Experimental results

[measured] Rb2LiYbCl6 (elpasolite (cubic K2NaAlF6 type), Fm-3m, Z = 4, powder X-ray diffraction): conventional cell volume = 1087 Å³, or 27.18 Å³ per atom
[measured] Pd (Fm-3m, 4 atoms per cell, synthetic): conventional cell volume = 58.85 Å³, or 14.71 Å³ per atom